{"compound": "ordered Sn0.4Si0.1Ge0.5", "space_group": "Imm2, no. 44", "method": "r2SCAN", "lowest optical-branch frequency at the BZ center (negative for an imaginary mode) [cm-1]": 40.33}